Simulation summary

PET-OMat-S (machine-learned potential) gives C2 Hf1 Si1 (P6_3mc, hexagonal) a unit cell volume (8 atoms) of 106.9 Å³.
MACE-MPA-0 (machine-learned potential) predicts that O6 Sr1 Te1 Zr1 (P312, trigonal) has a unit cell volume of 140.2 Å³ and a number of formula units Z of 1.
GGA-PBEsol predicts that NaSr2Si2PN6 (P21/c) has a cell volume of 631.7 Å³ and a number of formula units Z of 4.
GGA-PBE gives Ag1 In4 Ni1 (I422, tetragonal) a volume of the unit cell (12 atoms) of 252.4 Å³ and a volume per atom of 21.04 Å³.
optB88-vdW predicts that Ni3 Pd3 Sn2 (Pmm2, orthorhombic) has a unit cell volume of 119.8 Å³ and a number of atoms in the cell of 8.
PET-MAD-S 1.6 (machine-learned potential) gives As1 Ga1 In1 N1 (P3m1, trigonal) a volume of the conventional unit cell (Z = 1) of 75.81 Å³.
PET-MAD-S 1.6+D3(BJ) (machine-learned potential) gives Al1 Ga2 P3 (P3m1, trigonal) a unit cell volume of 120.2 Å³, a number of formula units Z of 1 and a volume per atom of 20.04 Å³.
revPBE predicts that Mg1 S1 Se1 Zn1 (R3m, rhombohedral) has a unit cell volume (hexagonal axes) of 229.5 Å³ and a number of atoms in the cell of 12.
r2SCAN meta-GGA predicts that silver orthophosphate (R3c, rhombohedral) has a cell volume (hexagonal axes) of 656.6 Å³, a number of atoms in the cell of 48 and a volume per atom of 13.68 Å³.
PET-OMat-S (machine-learned potential) gives Bi1 O8 V2 Y1 (I-4m2, tetragonal) a unit cell volume (24 atoms) of 343.3 Å³ and a volume per atom of 14.30 Å³.
PET-MAD-S 1.6 (machine-learned potential) predicts that InGa3As2Sb2 (P3m1) has a volume of the unit cell (8 atoms) of 218.3 Å³.
r2SCAN+rVV10 predicts that B1 K1 Se4 (C2/c, monoclinic) has a cell volume V of 658.6 Å³ and a number of formula units Z of 4.
HSE06 hybrid DFT gives Rb2MgSiS4 (I-42m) a unit cell volume of 414.5 Å³, a number of formula units Z of 2 and a volume per atom of 25.91 Å³.
r2SCAN meta-GGA gives La1 Rh1 (P6_3/mmc, hexagonal) a volume of the unit cell (Z = 2) of 99.04 Å³ and a volume per atom of 24.76 Å³.
r2SCAN meta-GGA gives Co2 In1 Zn1 (Pmmm, orthorhombic) a unit cell volume of 56.40 Å³ and a number of formula units Z of 1.
r2SCAN+U+rVV10 gives F11 Ni1 Pt2 (Ibam, orthorhombic) a cell volume (Z = 4) of 729.7 Å³.
GGA-PBE gives shandite Ni3Sn2S2 a cell volume V (hexagonal axes) of 353.1 Å³ and a number of formula units Z of 3.
r2SCAN meta-GGA gives LuYCu2Sn2 (P3m1) a cell volume V of 125.7 Å³ and a number of formula units Z of 1.
rev-vdW-DF2 predicts that Pb2Sb2O5 (P-3m1) has a volume of the unit cell of 149.8 Å³ and a number of atoms in the cell of 9.
revPBE+D3 gives LaAuSb2 (P4/nmm) a volume of the unit cell of 198.5 Å³ and a number of formula units Z of 2.
r2SCAN meta-GGA gives Ag1 Np1 O8 Y2 (C2/m, monoclinic) a cell volume V of 345.6 Å³ and a number of formula units Z of 2.
r2SCANh gives As1 Ga2 Sb1 (I-42d, tetragonal) a volume of the conventional unit cell of 407.0 Å³ and a number of atoms in the cell of 16.
HSE06 hybrid DFT gives BaSeAs2O8 (C2/m) a unit-cell volume (Z = 2) of 364.1 Å³ and a volume per atom of 15.17 Å³.
rVV10 predicts that InB2N3 (P-6m2) has a volume of the unit cell of 141.3 Å³ and a number of formula units Z of 2.
DFT-LDA gives C1 Ge1 Si5 Sn1 (P222, orthorhombic) a unit cell volume (Z = 1) of 147.9 Å³.
r2SCAN meta-GGA gives Co1 Fe1 Ni1 (I4mm, tetragonal) a unit cell volume of 66.54 Å³ and a number of formula units Z of 2.
HSE06 hybrid DFT gives Au1 Ir1 Pt1 Ti1 (Pmmm, orthorhombic) a conventional cell volume of 60.58 Å³ and a number of atoms in the cell of 4.
r2SCAN meta-GGA gives Al1 La1 (Cmcm, orthorhombic) a conventional cell volume (16 atoms) of 425.8 Å³.
HSE06 hybrid DFT gives Ag5Zn (Pmmm) a cell volume (Z = 1) of 103.2 Å³.
r2SCAN+U+rVV10 predicts that K3Ag2MnCl8 (P-3m1) has a volume of the unit cell of 378.8 Å³, a number of formula units Z of 1 and a volume per atom of 27.06 Å³.
r2SCAN meta-GGA gives Cu1 Pd1 Se2 (Pmna, orthorhombic) a unit cell volume of 171.1 Å³ and a number of formula units Z of 2.
r2SCAN meta-GGA gives C4 W3 Zr1 (R-3m, rhombohedral) a volume of the unit cell (hexagonal axes) of 262.2 Å³ and a number of formula units Z of 3.